With hybrid DFT (HSE06), we obtain for BaPaPO2 (P4mm) a calculated smallest valence-to-conduction band separation at the same k-point of 2.31 eV, a calculated E<sub>g</sub>^SOC of 1.58 eV and a calculated smallest direct gap including spin–orbit coupling (SOC) of 2.08 eV. With hybrid DFT (HSE06), we obtain for the (100) surface of MgCd2Zn2S5 (Imm2) (7.9 Å film) a calculated direct band gap of 3.025 eV. With r2SCAN+rVV10, we obtain for Tl5VO5 (P1) (no spin) a calculated electronic band gap of 1.63 eV. Calculations on an I1 Nb1 Te1(01-15) slab (R3m) with r2SCAN+rVV10 (remark: may be polar) yield a specific surface energy of 0.43 J/m^2. With hybrid DFT (HSE06), we obtain for LiCuTe (lithium copper telluride) (R-3m) a calculated electronic band gap of 2.26 eV. Calculations on the Sr-Mg-Sn compound SrMgSn<sub>6</sub> (Amm2) with DFT (r2SCAN) yield a d<sub>NN</sub>(Sn–Sn) of 2.99 Å, a NN Mg–Sn separation of 3.07 Å and a NN Sr–Sn separation of 3.44 Å. With r2SCAN+rVV10 with HSE06 band edges, we obtain for a chlorine dopant on an oxygen site (Cl<sub>O</sub>) in C<sub>16</sub>H<sub>6</sub>O<sub>8</sub>Pb<sub>2</sub> (C2/m) (8j site at (0.2, 0.19, 0.79)) a (0/+) defect level above the top of the valence band of 2.08 eV and a (0/+) defect level below the bottom of the conduction band of 1.17 eV. With DFT (r2SCAN), we obtain for Y<sub>4</sub>PdC<sub>2</sub> (yttrium palladium carbide) (Cmcm) a magnetic moment per atom of 0.24 μB/atom. Calculations on Cr<sub>2</sub>AlB<sub>6</sub> (chromium aluminum boride) (P6/mmm) with DFT (r2SCAN) yield a magnetic moment per atom of 0.39 μB/atom. Calculations on Sr<sub>2</sub>RhAs (strontium rhodium arsenide) (P2<sub>1</sub>/m) with r2SCAN+rVV10 yield an average net Bader charge per Sr atom of 1.30 e, an average net Bader charge per Rh atom of -1.26 e and an average net Bader charge per As atom of -1.34 e. Calculations on a (105)-oriented surface of Sc-Ag-Al compound Sc<sub>3</sub>Ag<sub>4</sub>Al<sub>4</sub> (Immm) with DFT (r2SCAN) yield a specific surface energy of 1.27 J/m^2. Calculations on Fr<sub>2</sub>NaLuCl<sub>6</sub> (francium sodium lutetium chloride) (Fm-3m) with r2SCAN+rVV10 yield an atomic volume of 29.9 Å³/atom.